Computed values

With PET-MAD-S 1.6+D3(BJ) (machine-learned potential), we obtain for CaO (uniaxial strain ∥ [001]: -1.5%) an energy relative to the unstrained cell of 2.166 meV/atom and a uniaxial stress, positive in tension of -3.484 GPa.
Calculations on cubic BaTiO3 (space group Pm-3m) (+1.5% biaxial strain in the (001) plane) with PET-MAD-S 1.6 (machine-learned potential) yield an energy relative to the unstrained cell of 5.663 meV/atom and a mean in-plane stress, positive in tension of 4.620 GPa.
With PBEsol, we obtain for FeAs2 (space group Pnnm) (-1.5% uniaxial strain along [100]) an energy relative to the unstrained cell of 2.966 meV/atom and a uniaxial stress, positive in tension of -4.260 GPa.
Calculations on rutile SnO2 (space group P42/mnm) (+4.5% biaxial strain in the (001) plane, other dimensions held) with PBE+D3(BJ) yield an energy relative to the unstrained cell of 47.71 meV/atom and a mean in-plane stress, positive in tension of 12.22 GPa.
Calculations on rutile GeO2 (space group P42/mnm) (+1.5% biaxial strain in the (001) plane) with rigid-ion Morse (force field) yield an energy relative to the unstrained cell of 6.231 meV/atom and a mean in-plane stress, positive in tension of 6.814 GPa.
With PBE+D4, we obtain for rhombohedral CdCl2 (space group R-3m, #166) (uniaxial strain ∥ [11-20]: +1.6%) an energy relative to the unstrained cell of 0.824 meV/atom and a uniaxial stress, positive in tension of 0.641 GPa.
With PBE, we obtain for trigonal Pd5Hg (space group P3m1, #156) (+1% biaxial strain parallel to (11-20)) an energy relative to the unstrained cell of 1.658 meV/atom and a mean in-plane stress, positive in tension of 1.654 GPa.
Calculations on delta-HAlO2 (space group Pmn21, #31) (+3% (001) biaxial strain, out-of-plane dimension fixed) with MACE-MPA-0 (machine-learned potential) yield an energy relative to the unstrained cell of 15.30 meV/atom and a mean in-plane stress, positive in tension of 10.50 GPa.
Calculations on NaCl-type CaS (+0.75% biaxial strain parallel to (001)) with PET-OMAD-S+D3(BJ) (machine-learned potential) yield an energy relative to the unstrained cell of 1.175 meV/atom and a mean in-plane stress, positive in tension of 1.151 GPa.
With Stillinger-Weber (force field), we obtain for zinc-blende ZnS (uniaxial strain ∥ [111]: -0.5%) an energy relative to the unstrained cell of 0.103 meV/atom and a uniaxial stress, positive in tension of -0.269 GPa.
With r2SCAN, we obtain for alpha-Zr2N2S (+3% biaxial strain parallel to (0001)) an energy relative to the unstrained cell of 26.00 meV/atom and a mean in-plane stress, positive in tension of 9.093 GPa.
With WC, we obtain for trigonal MgZnSSe (space group P3m1, #156) (-0.5% biaxial strain parallel to (0001)) an energy relative to the unstrained cell of 0.336 meV/atom and a mean in-plane stress, positive in tension of -0.485 GPa.